First-principles data

- hexagonal Sr3ZnAl4 (P63mc, no. 186), spin-orbit: if heavy: DFT (r2SCAN) resistivity at 300 K of a square wire 8 nm wide in r2SCAN, with any correction for spin-orbit coupling 61.8 μΩ cm
- rhombohedral LiSc3Cu8 (R3m, no. 160): DFT (r2SCAN) resistivity at 300 K of a square wire 8 nm wide in r2SCAN, with any correction for spin-orbit coupling 39.2 μΩ cm, Drude lifetime of the electrons at 300 K 11.1 fs, phonon-limited resistivity at 77 K by Ziman's formula in r2SCAN, with any correction for spin-orbit coupling 4.18 μΩ cm, plasma energy in r2SCAN 4.02 eV, rise of the phonon-limited resistivity with temperature at 300 K in r2SCAN, with any correction for spin-orbit coupling 0.364 % per K, ratio of the highest to the lowest resistivity by direction in r2SCAN, with any correction for spin-orbit coupling 1.07
- tetragonal Sc2CoGa2Al10 (P4/mmm, no. 123), spin-orbit: if heavy: DFT (r2SCAN) resistivity at 300 K of a square wire 8 nm wide in r2SCAN, with any correction for spin-orbit coupling 20.5 μΩ cm
- orthorhombic Sc4As3S (Cmmm, no. 65): DFT (r2SCAN) resistivity at 300 K of a square wire 8 nm wide in r2SCAN, with any correction for spin-orbit coupling 32.0 μΩ cm, Drude lifetime of the electrons at 300 K in r2SCAN, with any correction for spin-orbit coupling 19.3 fs, phonon-limited resistivity at 77 K by Ziman's formula in r2SCAN, with any correction for spin-orbit coupling 1.59 μΩ cm, plasma energy in r2SCAN, with any correction for spin-orbit coupling 3.90 eV, rise of the phonon-limited resistivity with temperature at 300 K 0.391 % per K, ratio of the highest to the lowest resistivity by direction in r2SCAN, with any correction for spin-orbit coupling 1.05